Simulation summary

Ga2Zr (P6/mmm) by DFT (r2SCAN) => unit-cell volume (3 atoms) 53.02 Å³
iodide of Millon's base (Hg2NI) by hybrid DFT (HSE06) => volume of the conventional unit cell 455.5 Å³, number of atoms in the cell 16
In3Y2LaSe6 (C2/m) by hybrid DFT (HSE06) => unit cell volume (Z = 2) 712.9 Å³
MoFeSi2 (P21) by DFT (PBEsol) => cell volume V 100.5 Å³, number of atoms in the cell 8
Sn3SeTe2 (P-3m1) by PET-OMAD-S (machine-learned potential) => unit cell volume (6 atoms) 176.0 Å³
TaLuO4 (P2/c) by DFT (PBE) => cell volume V (12 atoms) 152.6 Å³
CdNi4Mn7F24 (P2) by r2SCAN+U => unit-cell volume 447.8 Å³, number of formula units Z 1
Lu2CI2 (R-3m) by HSE06+D3 => volume of the unit cell (hexagonal axes, Z = 3) 363.0 Å³, volume per atom 24.20 Å³
K (Im-3m) by PET-OMat-S (machine-learned potential) => unit cell volume (2 atoms) 145.7 Å³
ordered ZnTe0.5S0.5 (I-42d) by hybrid DFT (HSE06) => unit cell volume (16 atoms) 385.6 Å³
V2Ti3C3N2 (I4/mmm) by hybrid DFT (HSE06) => unit cell volume 184.1 Å³, number of atoms in the cell 20, volume per atom 9.206 Å³
W3Ir (Pm-3n) by DFT (LDA) => unit cell volume (8 atoms) 120.2 Å³
Hg2Cd3SeTe4 (R3m) by DFT (PBEsol) => volume of the unit cell (hexagonal axes) 992.1 Å³, number of formula units Z 3
SnMn5Ge2 (Pbam) by DFT (PBE) => volume of the conventional unit cell 223.7 Å³, number of atoms in the cell 16, volume per atom 13.98 Å³
GaAgI4 (I-4) by DFT (r2SCAN) => cell volume V (Z = 2) 495.1 Å³
RhV2 (C2/m) by DFT (PBEsol) => unit cell volume (12 atoms) 157.4 Å³, volume per atom 13.12 Å³
Al2ZnSiAs4 (I-42m) by DFT (PBEsol) => unit cell volume (16 atoms) 354.5 Å³
RhKCs2F6 (Fm-3m) by DFT (r2SCAN) => volume of the conventional unit cell 744.1 Å³, number of formula units Z 4, volume per atom 18.60 Å³
In2Se (P-3m1) by HSEsol+SOC => conventional cell volume 79.87 Å³, number of atoms in the cell 3
In2GaAlSb2As2 (P1) by DFT (PBEsol) => conventional cell volume (8 atoms) 225.9 Å³
Th3P4-type Pa3As4 by DFT (r2SCAN) => volume of the unit cell 636.2 Å³, number of formula units Z 4
RuZn5Hg11NaO18 (P1) by DFT (r2SCAN) => unit-cell volume (36 atoms) 567.4 Å³
AlNiP (F-43m) by MACE-MPA-0 (machine-learned potential) => unit cell volume (Z = 4) 165.1 Å³
BiGaSb2Te6 (R3m) by r2SCAN+D3(BJ) => unit cell volume (hexagonal axes) 951.3 Å³, number of atoms in the cell 30